Simulation summary

formula & space group & case & functional & remark & result \\
\hline
Ag$_2$Nb & P6/mmm & applied [0001]–[1-100] shear of +2.25% & r²SCAN & - & mean distance to the closest neighbouring atom 2.700 Å; shortest center-to-vertex distance in the Ag coordination polyhedron 2.700 Å; longest center-to-vertex distance in the Ag coordination polyhedron 3.053 Å \\
InAg$_8$Au$_2$Sb & C2/m & at 5 gigapascals & PBEsol & without LO-TO splitting & top zone-centre optical mode 181 cm⁻¹ \\
SrAgPuS3 & Cmcm & - & r²SCAN & - & 4d-projected electron count per Ag site in the occupied bands 9.7; Ag 4d-band center vs. VBM (occupied states) -4.70 eV; 6d-projected electron count per Pu site in the occupied bands 2.1; 5f-projected electron count per Pu site in the occupied bands 5.3; Pu 5f-band center vs. VBM (occupied states) -0.85 eV; 3p-projected electron count per S site in the occupied bands 4.9 \\
SnMgSr$_2$(110) & Fm-3m & 8.5 Å slab & r²SCAN & doubtful & work function Φ 3.2 eV \\
PbP$_7$ & P2$_1$/c & - & HSE06 with spin–orbit coupling & - & undoped thermopower S at 600 K with relaxation time inversely proportional to the DOS 841 μV/K; undoped thermopower S at 900 K with relaxation time inversely proportional to the DOS 612 μV/K \\
PbHfO3 & P21/m & (010) surface, 6.9 Å film & PBEsol & - & surface EA 2.5 eV \\
C10H20Cl2CuN4O10 & P-1 & - & r2SCAN+rVV10 & - & N$_v$ at 300 K 6.5e+20 cm⁻³; valence-band separation E$_{v1}$ − E$_{v2}$ within the VBM spin channel 0.01 eV; magnitude of the VBM offset between spin channels 0.04 eV \\
ZnAgAsS$_3$ & Cc & - & r²SCAN & - & bulk modulus divided by modulus of rigidity 2.08; longitudinal elastic wave velocity (v$_l$) 4.13 km s⁻¹; shear-wave speed c$_s$ 2.23 km s⁻¹; Debye sound velocity v$_D$ 2.49 km s⁻¹; Debye temperature (Θ$_D$) 269 K; minimum lattice contribution to the thermal conductivity 0.63 W m⁻¹ K⁻¹ \\
BaPTe$_3$ & P2$_1$/c & neutral Te vacancy (V$_{Te}$), lattice site 4e, (x, y, z) = (0.14, 0.2, 0.96), at the Te-rich chemical potential & r2SCAN+rVV10 & - & E$_f$ 0.7 eV \\
Zn$_7$Ni$_2$Ba$_2$ & P-1 & - & r²SCAN & - & theoretical energy band gap 0.0 eV \\
KSb$_3$O$_4$Cl$_2$ & Amm2 & - & r²SCAN & - & DOS effective mass m$_d$* of the conduction band 1.6 m₀; effective density of states in the conduction band at 300 K 5.2e+19 cm⁻³; energy offset of the second conduction band from the first 0.84 eV; hole effective mass 1.7 m₀; DOS effective mass m*$_{DOS}$ (holes) 3.0 m₀; N$_v$ at 300 K 1.3e+20 cm⁻³ \\
PrLa$_2$Rb$_3$Te$_6$ & C2/m & - & r2SCAN+rVV10 shifted to the HSE06 gap & - & static refractive index n(0) 2.43; clamped-ion dielectric permittivity ε(∞) 5.91; refractive index n (λ = 589 nm) 2.72; long-wavelength Δn 0.152; birefringence (λ = 589 nm) 0.264; energy at which direct absorption first reaches 1 per micrometre 2.71 eV \\